Computed values

Calculations on Sr2InSbS5 (Cmc21) with r²SCAN yield a Kurtz–Perry effective second-harmonic generation coefficient dKP of 4.83 pm/V, a max. d_SHG (all polarizations parallel) of 6.26 pm/V and a Miller's delta of 0.026 pm/V.
With r²SCAN, we obtain for YBi2ScO6 (R3) a Kurtz–Perry effective second-harmonic generation coefficient dKP of 8.48 pm/V, a max. d_SHG (all polarizations parallel) of 10.9 pm/V and a Miller's delta of 0.117 pm/V.
With r²SCAN, we obtain for BaLaGaO4 (P212121) a Kurtz–Perry effective second-harmonic generation coefficient dKP of 0.61 pm/V, a max. d_SHG (all polarizations parallel) of 0.83 pm/V and a Miller's delta of 0.022 pm/V.
Calculations on Ag2GaBO4 (I-4) with r²SCAN yield a Kurtz–Perry effective second-harmonic generation coefficient dKP of 11.0 pm/V, a max. d_SHG (all polarizations parallel) of 15.0 pm/V and a Miller's delta of 0.254 pm/V.
With r²SCAN, we obtain for BaSrY4O8 (Pmc21) a Kurtz–Perry effective second-harmonic generation coefficient dKP of 0.07 pm/V, a max. d_SHG (all polarizations parallel) of 0.16 pm/V and a Miller's delta of 0.003 pm/V.
With r²SCAN, we obtain for BaAg2GeSeS3 (P1) a Kurtz–Perry effective second-harmonic generation coefficient dKP of 9.50 pm/V, a max. d_SHG (all polarizations parallel) of 14.3 pm/V and a Miller's delta of 0.064 pm/V.
Calculations on strontium ye'elimite (Sr4Al6O12(SO4)) (I-43m) with r²SCAN yield a Kurtz–Perry effective second-harmonic generation coefficient dKP of 0.38 pm/V, a max. d_SHG (all polarizations parallel) of 0.52 pm/V, an optical index n of 1.589 and a Miller's delta of 0.108 pm/V.
Calculations on P2TeSe6 (R3) with r²SCAN yield a Kurtz–Perry effective second-harmonic generation coefficient dKP of 59.4 pm/V, a max. d_SHG (all polarizations parallel) of 74.1 pm/V and a Miller's delta of 0.074 pm/V.